formula; space group; system; functional; mean isomer shift δ with respect to CaSnO3 or SnO2 [mm/s]
Au3Sn4; No. 12; 119Sn Mössbauer spectrum; r2SCAN; 2.52